Computed values

We ran r2SCAN+rVV10 on La6ZnSb2 (space group #189) and found that its net spin magnetic moment including spin–orbit interaction is 5.67 μB per formula unit.
We ran r2SCAN meta-GGA on V5Cr4Ir (space group #123) and found that its net spin magnetic moment including spin–orbit interaction is 1.31 μB per formula unit.
We ran r2SCAN meta-GGA on MgTaTeO6 (space group #163) and found that its net spin magnetic moment including spin–orbit interaction is 0.98 μB per formula unit.
When Ba6In2Sn (space group #71) is calculated with r2SCAN meta-GGA, the net spin magnetic moment including spin–orbit interaction is 0.48 μB per formula unit.
We ran r2SCAN+rVV10 on Ca6PdSb2 (space group #189) and found that its net spin magnetic moment including spin–orbit interaction is 0.52 μB per formula unit.
We ran r2SCAN+U on Pb3Mn5V2O16 (space group P-3m1) and found that its net spin magnetic moment including spin–orbit interaction is 18.99 μB per formula unit.
When Pb7Fe7F34 (space group #2) is calculated with r2SCAN+U, the net spin magnetic moment including spin–orbit interaction is 6.00 μB per formula unit.
We ran r2SCAN meta-GGA on Ti2Fe2Ir2ZnAl (space group #115) and found that its net spin magnetic moment including spin–orbit interaction is 1.42 μB per formula unit.
We ran r2SCAN meta-GGA on FeSb2 (space group #58) and found that its net spin magnetic moment including spin–orbit interaction is 0.42 μB per formula unit.
We ran r2SCAN meta-GGA on Ba6Rh2Te (space group P-31m) and found that its net spin magnetic moment including spin–orbit interaction is 1.52 μB per formula unit.
We ran r2SCAN meta-GGA on U2N3H (space group #12) and found that its net spin magnetic moment including spin–orbit interaction is 1.70 μB per formula unit.
We ran r2SCAN meta-GGA on MgZr5Sn3 (space group #193) and found that its net spin magnetic moment including spin–orbit interaction is 0.52 μB per formula unit.